DFT results

Formula	Symmetry	Functional	Result
Tl₄I₃F	#71	r2SCAN+rVV10	electron density of states mass 0.28 m_e; effective density of conduction states at 300 K 3.8e+18 per cm³; distance to the next conduction band 0.69 eV; hole mass 0.48 m_e; hole density of states mass 0.52 m_e; effective density of valence states at 300 K 9.4e+18 per cm³
KNaTeBr₆	#149	r2SCAN+rVV10	electron density of states mass 3.2 m_e; effective density of conduction states at 300 K 1.4e+20 per cm³; distance to the next conduction band 0.13 eV; hole mass 5.3 m_e; hole density of states mass 6.8 m_e; effective density of valence states at 300 K 4.5e+20 per cm³
CoF₃	#140	r2SCAN+U	electron density of states mass 34 m_e; effective density of conduction states at 300 K 5e+21 per cm³; distance to the next conduction band of its spin 0.00 eV; hole mass 15 m_e; hole density of states mass 24 m_e; effective density of valence states at 300 K 3e+21 per cm³
Ba₄BiAsI₂	#10	r2SCAN+rVV10	electron density of states mass 0.86 m_e; effective density of conduction states at 300 K 2e+19 per cm³; distance to the next conduction band 0.00 eV; hole mass 1.1 m_e; hole density of states mass 2.2 m_e; effective density of valence states at 300 K 7.9e+19 per cm³
NaSmS₂	#166	DFT-r2SCAN	electron density of states mass 1.4 m_e; effective density of conduction states at 300 K 3.9e+19 per cm³; distance to the next conduction band 2.60 eV; hole mass 1.4 m_e; hole density of states mass 3.7 m_e; effective density of valence states at 300 K 1.8e+20 per cm³
NaMnP₂O₇	#4	r2SCAN+U	electron density of states mass 7.4 m_e; effective density of conduction states at 300 K 5.1e+20 per cm³; distance to the next conduction band of its spin 0.00 eV; distance to the conduction bottom of the other spin 2.18 eV; hole mass 3.6 m_e; hole density of states mass 3.9 m_e
BiAuSnTe₃	#11	r2SCAN+rVV10	electron density of states mass 0.62 m_e; effective density of conduction states at 300 K 1.2e+19 per cm³; distance to the next conduction band 0.41 eV; hole mass 0.27 m_e; hole density of states mass 1.3 m_e; effective density of valence states at 300 K 3.8e+19 per cm³
C₂₆H₃₂N₁₀NiS₂	#2	r2SCAN+rVV10	electron density of states mass 7.9 m_e; effective density of conduction states at 300 K 5.5e+20 per cm³; distance to the next conduction band of its spin 0.16 eV; distance to the conduction bottom of the other spin 0.32 eV; hole density of states mass 9.3 m_e; effective density of valence states at 300 K 7.2e+20 per cm³
Cs3PaS8	I-42m	r2SCAN+rVV10	electron density of states mass 14 m_e; effective density of conduction states at 300 K 1.4e+21 per cm³; distance to the next conduction band 0.00 eV; hole mass 2.0 m_e; hole density of states mass 2.9 m_e; effective density of valence states at 300 K 1.3e+20 per cm³
K₃Na₂ReO₆	#12	DFT-r2SCAN	electron density of states mass 2.7 m_e; effective density of conduction states at 300 K 1.1e+20 per cm³; distance to the next conduction band 0.28 eV; hole mass 7.2 m_e; hole density of states mass 11 m_e; effective density of valence states at 300 K 8.6e+20 per cm³
V5Sb(PO4)6	P1	r2SCAN+U	electron density of states mass 8.6 m_e; effective density of conduction states at 300 K 6.3e+20 per cm³; distance to the next conduction band of its spin 0.09 eV; distance to the conduction bottom of the other spin 0.97 eV; hole mass 32 m_e; hole density of states mass 8.6 m_e
Na₃Mg₂SbO₆	#12	DFT-r2SCAN	electron density of states mass 0.41 m_e; effective density of conduction states at 300 K 6.6e+18 per cm³; distance to the next conduction band 3.78 eV; hole mass 5.9 m_e; hole density of states mass 13 m_e; effective density of valence states at 300 K 1.2e+21 per cm³
ZnMnIn₂F₆	#225	r2SCAN+U	electron density of states mass 0.50 m_e; effective density of conduction states at 300 K 9e+18 per cm³; distance to the next conduction band of its spin 0.19 eV; hole mass 1.7 m_e; hole density of states mass 4.2 m_e; effective density of valence states at 300 K 2.1e+20 per cm³
RbKRuBr6	C2	r2SCAN+rVV10	electron density of states mass 13 m_e; effective density of conduction states at 300 K 1.2e+21 per cm³; distance to the next conduction band of its spin 0.00 eV; hole density of states mass 16 m_e; effective density of valence states at 300 K 1.6e+21 per cm³; distance to the next valence band of its spin 0.50 eV
SrBi₂IrO₆	#14	DFT-r2SCAN	electron density of states mass 9.7 m_e; effective density of conduction states at 300 K 7.6e+20 per cm³; distance to the next conduction band of its spin 0.00 eV; hole mass 2.7 m_e; hole density of states mass 3.5 m_e; effective density of valence states at 300 K 1.7e+20 per cm³
BaZrF₆	#166	DFT-r2SCAN	electron density of states mass 14 m_e; effective density of conduction states at 300 K 1.3e+21 per cm³; distance to the next conduction band 0.00 eV; hole mass 3.3 m_e; hole density of states mass 4.1 m_e; effective density of valence states at 300 K 2.1e+20 per cm³
Ag₂HgSiTe₂Se₂	#5	r2SCAN+rVV10	electron density of states mass 0.14 m_e; effective density of conduction states at 300 K 1.3e+18 per cm³; distance to the next conduction band 1.35 eV; hole mass 0.77 m_e; hole density of states mass 1.7 m_e; effective density of valence states at 300 K 5.5e+19 per cm³
RbK2UF6	R3	r2SCAN+U	electron density of states mass 0.39 m_e; effective density of conduction states at 300 K 6.2e+18 per cm³; distance to the next conduction band of its spin 1.88 eV; distance to the conduction bottom of the other spin 0.09 eV; hole density of states mass 45 m_e; effective density of valence states at 300 K 7.5e+21 per cm³
C₁₄H₁₆S₄	#2	r2SCAN+rVV10	electron density of states mass 5.5 m_e; effective density of conduction states at 300 K 3.2e+20 per cm³; distance to the next conduction band 0.09 eV; hole mass 3.0 m_e; hole density of states mass 3.4 m_e; effective density of valence states at 300 K 1.6e+20 per cm³
Eu(CH3ON)2(HCO2)3	C2	DFT-r2SCAN	electron density of states mass 10 m_e; effective density of conduction states at 300 K 7.9e+20 per cm³; distance to the next conduction band of its spin 4.41 eV; distance to the conduction bottom of the other spin 3.87 eV; hole mass 10 m_e; hole density of states mass 8.0 m_e
NaC₂O₂	#14	DFT-r2SCAN	electron density of states mass 5.1 m_e; effective density of conduction states at 300 K 2.9e+20 per cm³; distance to the next conduction band 0.00 eV; hole mass 2.9 m_e; hole density of states mass 4.0 m_e; effective density of valence states at 300 K 2e+20 per cm³
Hg₂SICl	#12	r2SCAN+rVV10	electron density of states mass 0.29 m_e; effective density of conduction states at 300 K 3.9e+18 per cm³; distance to the next conduction band 0.50 eV; hole mass 1.5 m_e; hole density of states mass 4.1 m_e; effective density of valence states at 300 K 2.1e+20 per cm³
Ca3Fe2N4	Imm2	DFT-r2SCAN	electron density of states mass 2.4 m_e; effective density of conduction states at 300 K 9.2e+19 per cm³; distance to the next conduction band of its spin 0.24 eV; hole mass 6.4 m_e; hole density of states mass 7.7 m_e; effective density of valence states at 300 K 5.3e+20 per cm³
Tl₂(IO₃)₃	#2	DFT-r2SCAN	electron density of states mass 2.2 m_e; effective density of conduction states at 300 K 8.2e+19 per cm³; distance to the next conduction band 1.23 eV; hole mass 4.4 m_e; hole density of states mass 5.2 m_e; effective density of valence states at 300 K 3e+20 per cm³
Ba₂GdGaS₅	#2	r2SCAN+rVV10	electron density of states mass 0.69 m_e; effective density of conduction states at 300 K 1.4e+19 per cm³; distance to the next conduction band of its spin 0.56 eV; hole mass 1.0 m_e; hole density of states mass 1.4 m_e; effective density of valence states at 300 K 4.2e+19 per cm³
HfBr₂Cl₆	#15	r2SCAN+rVV10	electron density of states mass 9.5 m_e; effective density of conduction states at 300 K 7.3e+20 per cm³; distance to the next conduction band 0.00 eV; hole mass 4.8 m_e; hole density of states mass 4.7 m_e; effective density of valence states at 300 K 2.5e+20 per cm³
YSeF	#187	DFT-r2SCAN	electron density of states mass 0.34 m_e; effective density of conduction states at 300 K 4.9e+18 per cm³; distance to the next conduction band 2.48 eV; hole mass 1.4 m_e; hole density of states mass 2.3 m_e; effective density of valence states at 300 K 8.6e+19 per cm³
Fr₂NaRhF₆	#225	DFT-r2SCAN	electron density of states mass 4.9 m_e; effective density of conduction states at 300 K 2.7e+20 per cm³; distance to the next conduction band 0.23 eV; distance to the next valence band 0.00 eV
CsCrP₂Se₅S₂	#5	r2SCAN+rVV10	electron density of states mass 6.3 m_e; effective density of conduction states at 300 K 4e+20 per cm³; distance to the next conduction band of its spin 0.01 eV; hole mass 2.4 m_e; hole density of states mass 4.0 m_e; effective density of valence states at 300 K 2e+20 per cm³
Sr₂SiO₃Cl₂	#87	DFT-r2SCAN	electron density of states mass 0.48 m_e; effective density of conduction states at 300 K 8.2e+18 per cm³; distance to the next conduction band 0.97 eV; hole mass 6.0 m_e; hole density of states mass 8.8 m_e; effective density of valence states at 300 K 6.6e+20 per cm³
CsYGeS4	P21/m	r2SCAN+rVV10	electron density of states mass 2.0 m_e; effective density of conduction states at 300 K 6.9e+19 per cm³; distance to the next conduction band 0.33 eV; hole mass 1.2 m_e; hole density of states mass 3.3 m_e; effective density of valence states at 300 K 1.5e+20 per cm³
GeSeCl2	Pnna	r2SCAN+rVV10	electron density of states mass 1.6 m_e; effective density of conduction states at 300 K 5.3e+19 per cm³; distance to the next conduction band 0.00 eV; hole mass 2.7 m_e; hole density of states mass 6.2 m_e; effective density of valence states at 300 K 3.9e+20 per cm³